r2SCAN gives RuRh2 (I4/mmm) a reflectance (450 nm) of 77 %, a reflectance (550 nm) of 81 %, a reflectance (633 nm) of 80 % and a reflectance (650 nm) of 80 %. r2SCAN gives SrLaGa (#62) a reflectance (450 nm) of 56 %, a reflectance (550 nm) of 57 %, a reflectance (633 nm) of 55 % and a reflectance (650 nm) of 55 %. r2SCAN gives NiPtGe2 (P21/m) a reflectance (450 nm) of 50 %, a reflectance (550 nm) of 51 %, a reflectance (633 nm) of 51 % and a reflectance (650 nm) of 51 %. r2SCAN predicts that ZnGaAl (#107) has a reflectance (450 nm) of 90 %, a reflectance (550 nm) of 89 %, a reflectance (633 nm) of 86 % and a reflectance (650 nm) of 85 %. r2SCAN gives Ba2SrGe6 (#71) a reflectance (450 nm) of 41 %, a reflectance (550 nm) of 36 %, a reflectance (633 nm) of 36 % and a reflectance (650 nm) of 35 %. r2SCAN gives Cr2NiRu (#123) a reflectance (450 nm) of 63 %, a reflectance (550 nm) of 65 %, a reflectance (633 nm) of 61 % and a reflectance (650 nm) of 60 %. r2SCAN gives BaIr4Sn6 (I-42m) a reflectance (450 nm) of 50 %, a reflectance (550 nm) of 50 %, a reflectance (633 nm) of 47 % and a reflectance (650 nm) of 46 %. r2SCAN predicts that Sc3AsS2 (P-3m1) has a reflectance (450 nm) of 27 %, a reflectance (550 nm) of 26 %, a reflectance (633 nm) of 19 % and a reflectance (650 nm) of 19 %. r2SCAN predicts that Pd5ZnSb (P4/mmm) has a reflectance (450 nm) of 59 %, a reflectance (550 nm) of 64 %, a reflectance (633 nm) of 64 % and a reflectance (650 nm) of 63 %. r2SCAN predicts that La2AgZn7 (#115) has a reflectance (450 nm) of 61 %, a reflectance (550 nm) of 59 %, a reflectance (633 nm) of 65 % and a reflectance (650 nm) of 66 %. r2SCAN predicts that AgAu2Zn2 (#12) has a reflectance (450 nm) of 68 %, a reflectance (550 nm) of 72 %, a reflectance (633 nm) of 78 % and a reflectance (650 nm) of 80 %. r2SCAN predicts that LaCu2In5 (#71) has a reflectance (450 nm) of 65 %, a reflectance (550 nm) of 68 %, a reflectance (633 nm) of 69 % and a reflectance (650 nm) of 68 %. r2SCAN+rVV10 predicts that AuAlTe (#12) has a reflectance (450 nm) of 42 %, a reflectance (550 nm) of 42 %, a reflectance (633 nm) of 44 % and a reflectance (650 nm) of 44 %. r2SCAN predicts that La2RhGa4Sn2 (#139) has a reflectance (450 nm) of 55 %, a reflectance (550 nm) of 53 %, a reflectance (633 nm) of 56 % and a reflectance (650 nm) of 56 %. r2SCAN predicts that Pd4Zn8In (#25) has a reflectance (450 nm) of 58 %, a reflectance (550 nm) of 66 %, a reflectance (633 nm) of 69 % and a reflectance (650 nm) of 70 %. r2SCAN+rVV10 gives BaSrAs2 (#8) a reflectance (450 nm) of 33 %, a reflectance (550 nm) of 31 %, a reflectance (633 nm) of 30 % and a reflectance (650 nm) of 30 %. r2SCAN predicts that SrLa2Rh (#194) has a reflectance (450 nm) of 43 %, a reflectance (550 nm) of 43 %, a reflectance (633 nm) of 49 % and a reflectance (650 nm) of 50 %. r2SCAN predicts that VW3Mo4 (#47) has a reflectance (450 nm) of 56 %, a reflectance (550 nm) of 56 %, a reflectance (633 nm) of 59 % and a reflectance (650 nm) of 59 %. r2SCAN+U predicts that Ba2NiPtO6 (#225) has a reflectance (450 nm) of 16 %, a reflectance (550 nm) of 8 %, a reflectance (633 nm) of 19 % and a reflectance (650 nm) of 25 %. r2SCAN gives NbRuPdPt (Pmmm) a reflectance (450 nm) of 63 %, a reflectance (550 nm) of 66 %, a reflectance (633 nm) of 65 % and a reflectance (650 nm) of 65 %. r2SCAN gives copper disulfide (#166) a reflectance (450 nm) of 17 %, a reflectance (550 nm) of 40 %, a reflectance (633 nm) of 56 % and a reflectance (650 nm) of 58 %. r2SCAN gives La4AgN (#59) a reflectance (450 nm) of 44 %, a reflectance (550 nm) of 55 %, a reflectance (633 nm) of 54 % and a reflectance (650 nm) of 54 %. r2SCAN predicts that Y3ScGa12 (#123) has a reflectance (450 nm) of 70 %, a reflectance (550 nm) of 72 %, a reflectance (633 nm) of 69 % and a reflectance (650 nm) of 69 %. r2SCAN predicts that Heusler UNi2Sn has a reflectance (450 nm) of 41 %, a reflectance (550 nm) of 51 %, a reflectance (633 nm) of 50 % and a reflectance (650 nm) of 50 %.